First-principles data

1. Mn-Co-Pt compound Mn2CoPt9 [#123]: DFT-r2SCAN Mn magnetic moment 4.07 Bohr magnetons, Co magnetic moment 2.36 Bohr magnetons
2. Hf2GeSi [Amm2]: DFT-r2SCAN R(450 nm) 47 %, R(550 nm) 48 %, R(633 nm) 50 %, R(650 nm) 51 %